First-principles data

Task: estimate the HSE06 result for a vacant oxygen site neighboring silver incorporated on the zinc sublattice in zinc oxide (ZnO).
Answer: metastable charge-state transition level (1+/0) referenced to the VBM 1.66 eV, metastable charge-state transition level (1+/0) under the CBM 0.87 eV, metastable charge-state transition level (0/1-) referenced to the VBM 1.62 eV and metastable charge-state transition level (0/1-) under the CBM 0.91 eV

Task: estimate the r²SCAN result for P on Si's site in beta-Si3N4 (space group P63/m).
Answer: metastable charge-state transition level (1+/0) referenced to the VBM 4.01 eV, metastable charge-state transition level (0/1-) referenced to the VBM 2.67 eV and metastable charge-state transition level (1-/2-) referenced to the VBM 4.54 eV

Task: estimate the r²SCAN result for Mg on Al's site next to a vacancy of Al in wurtzite AlN (space group P63mc) (remark: Mg_Al–v_Al(+2) can rearrange into a lower defect; the host may rearrange around Mg_Al–v_Al(+2); Mg_Al–v_Al can rearrange into a lower defect).
Answer: metastable charge-state transition level (2+/1+) referenced to the VBM -0.73 eV

Q: What does HSE06 give for La on Hf's site next to La on Hf's site in HfO2 (space group Pca21)?
A: The metastable charge-state transition level (0/1-) referenced to the VBM is 1.13 eV, the metastable charge-state transition level (0/1-) under the CBM is 4.95 eV, the metastable charge-state transition level (1-/2-) referenced to the VBM is 0.90 eV and the metastable charge-state transition level (1-/2-) under the CBM is 5.18 eV.

Q: What does HSE06 give for chlorine incorporated on the sulfur sublattice neighboring aluminum incorporated on the zinc sublattice in zinc blende SZn (space group F-43m, cubic) (remark: the host may rearrange around Al_Zn–Cl_S(0))?
A: The metastable charge-state transition level (1+/0) referenced to the VBM is 2.57 eV and the metastable charge-state transition level (1+/0) under the CBM is 0.80 eV.

Q: What does HSE06 give for a substitutional tin impurity neighboring a substitutional phosphorus impurity in cubic diamond (C) (remark: P_C–Sn_C(-1) may not be converged)?
A: The metastable charge-state transition level (0/1-) referenced to the VBM is 4.19 eV and the metastable charge-state transition level (0/1-) under the CBM is 1.12 eV.

Task: estimate the r²SCAN result for interstitial H in wurtzite BeO (space group P63mc).
Answer: metastable charge-state transition level (1+/0) referenced to the VBM 5.29 eV and metastable charge-state transition level (0/1-) referenced to the VBM 4.04 eV